According to SevenNet-l3i5 (machine-learned potential), K2Li2ThS4 (space group #12) has a volume of the unit cell of 447.1 Å³ and a number of formula units Z of 2.